MnPt₇ (space group Fm-3m) by r2SCAN → modulus of rigidity (G) 71 GPa, Young's modulus 194 GPa
MnPd₃O₈ (space group R-3m) by r2SCAN → modulus of rigidity (G) 52.3 GPa, Young's modulus 133 GPa, negative ratio of transverse to axial strain 0.27, density 5.57 g/cc, bulk modulus (K) 96.0 GPa, elastic anisotropy index Aᵁ 0.59
Y2IrPtIn4 (space group Amm2) by r2SCAN → modulus of rigidity (G) 38.4 GPa, Young's modulus 102 GPa, negative ratio of transverse to axial strain 0.33, density 9.69 g/cc, bulk modulus (K) 101 GPa, elastic anisotropy index Aᵁ 1.5
BiSc3S6 (space group P21/m) by r2SCAN → modulus of rigidity (G) 35.7 GPa, Young's modulus 92.3 GPa, negative ratio of transverse to axial strain 0.29, density 4.24 g/cc, bulk modulus (K) 73.3 GPa, elastic anisotropy index Aᵁ 0.73
BaCuIrO₅ (space group P-1) by r2SCAN → modulus of rigidity (G) 38.5 GPa, Young's modulus 97.2 GPa, negative ratio of transverse to axial strain 0.26, density 7.51 g/cc, bulk modulus (K) 61.7 GPa, elastic anisotropy index Aᵁ 3.5
Y₂PtZn₁₆ (space group R3m) by r2SCAN → modulus of rigidity (G) 51.7 GPa, Young's modulus 132 GPa, negative ratio of transverse to axial strain 0.28, density 8.01 g/cc, bulk modulus (K) 100 GPa, elastic anisotropy index Aᵁ 0.10
Zr₃NiPt₂Zn₂Al (space group Amm2) by r2SCAN → modulus of rigidity (G) 56.5 GPa, Young's modulus 151 GPa, negative ratio of transverse to axial strain 0.34, density 9.63 g/cc, bulk modulus (K) 156 GPa, elastic anisotropy index Aᵁ 1.0
GeBrF (space group Pnma) by r²SCAN+rVV10 → modulus of rigidity (G) 12 GPa, Young's modulus 28 GPa
Mg₂TaNi₃Sb₃ (space group Cc) by r2SCAN → modulus of rigidity (G) 72.0 GPa, Young's modulus 178 GPa, negative ratio of transverse to axial strain 0.24, density 7.90 g/cc, bulk modulus (K) 112 GPa, elastic anisotropy index Aᵁ 0.00
YGaTe₃ (space group Cmc2₁) by r²SCAN+rVV10 → modulus of rigidity (G) 13 GPa, Young's modulus 33 GPa
VO₂(OH)·H₂O (space group Pc) by r²SCAN+rVV10 → modulus of rigidity (G) 28 GPa, Young's modulus 71 GPa
Ba₄MgAg₃ (space group Pmm2) by PBEsol → modulus of rigidity (G) 10 GPa, Young's modulus 26 GPa
Ba₄Tc₃O₁₂ (space group R-3m) by PBEsol → modulus of rigidity (G) 64 GPa, Young's modulus 163 GPa
CuSc5Te8 (space group F-43m) by r²SCAN+rVV10 → modulus of rigidity (G) 15.6 GPa, Young's modulus 42.7 GPa, negative ratio of transverse to axial strain 0.37, density 5.13 g/cc, bulk modulus (K) 53.8 GPa, elastic anisotropy index Aᵁ 0.53
Y₂NiGa₈ (space group P4/mmm) by r2SCAN → modulus of rigidity (G) 46.6 GPa, Young's modulus 118 GPa, negative ratio of transverse to axial strain 0.26, density 6.72 g/cc, bulk modulus (K) 83.5 GPa, elastic anisotropy index Aᵁ 0.14
Pd₁₄AlSn (space group P4/mmm) by r2SCAN → modulus of rigidity (G) 45.4 GPa, Young's modulus 126 GPa, negative ratio of transverse to axial strain 0.38, density 11.3 g/cc, bulk modulus (K) 179 GPa, elastic anisotropy index Aᵁ 2.7
MoCrC₂ (space group Pmm2) by PBEsol → modulus of rigidity (G) 250 GPa, Young's modulus 611 GPa
beta-HfF₄ by r2SCAN → modulus of rigidity (G) 87.0 GPa, Young's modulus 218 GPa, negative ratio of transverse to axial strain 0.26, density 7.02 g/cc, bulk modulus (K) 145 GPa, elastic anisotropy index Aᵁ 0.32; vs experimental value: density = 7.13 g/cm³ (monoclinic)
WRu₃ (space group Pmmn) by r2SCAN → modulus of rigidity (G) 173 GPa, Young's modulus 442 GPa, negative ratio of transverse to axial strain 0.28, density 14.4 g/cc, bulk modulus (K) 333 GPa, elastic anisotropy index Aᵁ 0.03
Zr₂Ni₃P₃ (space group Pnma) by r2SCAN → modulus of rigidity (G) 97.0 GPa, Young's modulus 248 GPa, negative ratio of transverse to axial strain 0.28, density 6.74 g/cc, bulk modulus (K) 184 GPa, elastic anisotropy index Aᵁ 0.15
NiGe(BO₃)₂ (space group R-3) by r²SCAN+U → modulus of rigidity (G) 111 GPa, Young's modulus 281 GPa, negative ratio of transverse to axial strain 0.26, density 4.82 g/cc, bulk modulus (K) 185 GPa, elastic anisotropy index Aᵁ 0.75
BaCu4As2 (space group Cmmm) by r2SCAN → modulus of rigidity (G) 27.0 GPa, Young's modulus 71.6 GPa, negative ratio of transverse to axial strain 0.33, density 6.95 g/cc, bulk modulus (K) 68.8 GPa, elastic anisotropy index Aᵁ 1.7
PbSi29N40 (space group Pm) by r2SCAN → modulus of rigidity (G) 123 GPa, Young's modulus 316 GPa
FePO₄·H₂O (space group C2/c) by r²SCAN+U → modulus of rigidity (G) 45 GPa, Young's modulus 113 GPa
Sc2PdAl (space group P4/mmm) by r2SCAN → modulus of rigidity (G) 44.8 GPa, Young's modulus 117 GPa, negative ratio of transverse to axial strain 0.30, density 4.99 g/cc, bulk modulus (K) 97.3 GPa, elastic anisotropy index Aᵁ 1.0
Hf₂TiNbGe₂ (space group P-4m2) by r2SCAN → modulus of rigidity (G) 71 GPa, Young's modulus 184 GPa
C₁₂H₁₂Cl₄Cu₂N₆ (space group C2/c) by r²SCAN+rVV10 → modulus of rigidity (G) 8.1 GPa, Young's modulus 20.8 GPa, negative ratio of transverse to axial strain 0.28, density 2.06 g/cc, bulk modulus (K) 10.1 GPa, elastic anisotropy index Aᵁ 5.0
NASICON-type MnTi₄(PO₄)₆ by r²SCAN+U → modulus of rigidity (G) 57 GPa, Young's modulus 148 GPa
Yb₂Tl (space group Pnma) by r2SCAN → modulus of rigidity (G) 19.8 GPa, Young's modulus 50.3 GPa, negative ratio of transverse to axial strain 0.27, density 10.4 g/cc, bulk modulus (K) 34.7 GPa, elastic anisotropy index Aᵁ 0.48
hexagonal FeGe (space group P6/mmm) by r2SCAN → modulus of rigidity (G) 65 GPa, Young's modulus 165 GPa
NiFe₂PdO₆ (space group R3) by r²SCAN+U → modulus of rigidity (G) 86 GPa, Young's modulus 228 GPa
Ti₄CrSi₃ (space group I4/mcm) by r2SCAN → modulus of rigidity (G) 98.3 GPa, Young's modulus 240 GPa, negative ratio of transverse to axial strain 0.22, density 4.68 g/cc, bulk modulus (K) 142 GPa, elastic anisotropy index Aᵁ 0.33